{"formula": "Zr4Ti4Si3Ge", "sg": "I4mm", "xc": "DFT-r2SCAN", "unit cell volume [Å³]": 426.0, "number of formula units Z": 2, "volume per atom [Å³]": 17.75}
{"formula": "BeAu2F4 (beryllium gold fluoride)", "sg": "I-42m", "xc": "SCAN", "unit cell volume [Å³]": 197.9, "number of formula units Z": 2}
{"formula": "Rb4Sr2Sb2O", "sg": "I4/mmm", "xc": "DFT-PBEsol", "unit cell volume [Å³]": 572.6, "number of atoms in the cell": 18}
{"formula": "L21 Pd2TiAl", "xc": "DFT-r2SCAN", "unit cell volume (16 atoms) [Å³]": 239.5}
{"formula": "HfSe (hafnium selenide)", "sg": "I4_1md", "xc": "optB86b-vdW", "unit cell volume [Å³]": 154.0, "number of formula units Z": 4, "volume per atom [Å³]": 19.25}
{"formula": "1T-PtS2", "sg": "P-3m1", "xc": "rev-vdW-DF2", "unit cell volume [Å³]": 54.39, "number of atoms in the cell": 3}
{"formula": "V2MoCo9", "sg": "P-3m1", "xc": "DFT-HSE06", "unit cell volume (Z = 1) [Å³]": 126.8, "volume per atom [Å³]": 10.57}
{"formula": "wurtzite MgS", "xc": "PET-OMat-S (machine-learned potential)", "unit cell volume [Å³]": 92.32, "number of atoms in the cell": 4}
{"formula": "Sn2Si5C6Ge", "sg": "R3m", "xc": "SevenNet-0 (machine-learned potential)", "unit cell volume (hexagonal axes) [Å³]": 561.5, "number of formula units Z": 3}
{"formula": "Fe", "sg": "Fm-3m", "xc": "DFT (LDA)", "unit cell volume (4 atoms) [Å³]": 38.40}
{"formula": "Be4B (beryllium boride)", "sg": "P4/nmm", "xc": "MS2", "unit cell volume (10 atoms) [Å³]": 77.80}
{"formula": "TlHgAsS3", "sg": "Cmce", "xc": "r²SCAN+rVV10", "unit cell volume (Z = 8) [Å³]": 1203}
{"formula": "Ca2NbO4 (calcium niobium oxide)", "sg": "I4/mmm", "xc": "DFT-PBEsol", "unit cell volume [Å³]": 186.1, "number of atoms in the cell": 14, "volume per atom [Å³]": 13.29}
{"formula": "Li2CdSiO4", "sg": "C222_1", "xc": "MACE-MPA-0+D3(BJ) (machine-learned potential)", "unit cell volume [Å³]": 378.7, "number of formula units Z": 4}
{"formula": "Na2IF", "sg": "P4/mmm", "xc": "PET-OMAD-S (machine-learned potential)", "unit cell volume [Å³]": 101.0, "number of formula units Z": 1}
{"formula": "Ag3VS4", "sg": "P42/n", "xc": "r²SCAN+rVV10", "unit cell volume (Z = 2) [Å³]": 358.6, "volume per atom [Å³]": 22.41}
{"formula": "Ga2InBN4", "sg": "Pm", "xc": "DFT-PBEsol", "unit cell volume (Z = 1) [Å³]": 86.41, "volume per atom [Å³]": 10.80}
{"formula": "Be3OF4", "sg": "Amm2", "xc": "DFT-r2SCAN", "unit cell volume (Z = 4) [Å³]": 298.6}
{"formula": "1T-TiSe2", "sg": "P-3m1", "xc": "DFT (LDA)", "unit cell volume [Å³]": 61.52, "number of atoms in the cell": 3}
{"formula": "NiTe5 (nickel telluride)", "sg": "P2/m", "xc": "SevenNet-l3i5 (machine-learned potential)", "remark": "doubtful: it relaxed to a cell whose proportions differ from the given one's by over 8%", "unit cell volume (6 atoms) [Å³]": 183.7}
{"formula": "intermetallic SrIrGa3", "sg": "Cmcm", "xc": "DFT-r2SCAN", "unit cell volume [Å³]": 400.4, "number of atoms in the cell": 20}
{"formula": "Mg2Al2MnS6", "sg": "C2/m", "xc": "MACE-MPA-0 (machine-learned potential)", "unit cell volume [Å³]": 398.0, "number of atoms in the cell": 22}
{"formula": "In2SbAsS6Se2", "sg": "P1", "xc": "DFT-r2SCAN", "unit cell volume [Å³]": 342.6, "number of atoms in the cell": 12}
{"formula": "δ-V2O5", "xc": "BLYP", "unit cell volume (28 atoms) [Å³]": 306.2, "volume per atom [Å³]": 10.94}
{"formula": "SnMoS4 (tin molybdenum sulfide)", "sg": "Cm", "xc": "vdW-DF", "unit cell volume [Å³]": 270.5, "number of formula units Z": 2}
{"formula": "BaTiN2 (barium titanium nitride)", "sg": "P4/nmm", "xc": "DFT-PBEsol", "unit cell volume [Å³]": 124.4, "number of formula units Z": 2, "volume per atom [Å³]": 15.55}
{"formula": "SrWN3 (strontium tungsten nitride)", "sg": "C2/m", "xc": "DFT-r2SCAN", "unit cell volume (20 atoms) [Å³]": 303.8}
{"formula": "RbInH2 (rubidium indium hydride)", "sg": "Cmcm", "xc": "r²SCANh", "unit cell volume (Z = 4) [Å³]": 379.2, "volume per atom [Å³]": 23.70}
{"formula": "intermetallic TiWRuCo3", "sg": "R3m", "xc": "MACE-MPA-0 (machine-learned potential)", "unit cell volume (hexagonal axes, Z = 3) [Å³]": 233.3, "volume per atom [Å³]": 12.96}
{"formula": "Co2ZrGe (cobalt zirconium germanide)", "sg": "P6_3/mmc", "xc": "DFT-r2SCAN", "unit cell volume [Å³]": 115.9, "number of formula units Z": 2, "volume per atom [Å³]": 14.49}
{"formula": "intermetallic Ta2Nb5", "sg": "R-3m", "xc": "MACE-MPA-0 (machine-learned potential)", "unit cell volume (hexagonal axes) [Å³]": 384.4, "number of formula units Z": 3}
{"formula": "tetragonal zircon BiVO4", "sg": "I4_1/amd", "xc": "DFT (LDA)", "unit cell volume [Å³]": 331.9, "number of formula units Z": 4}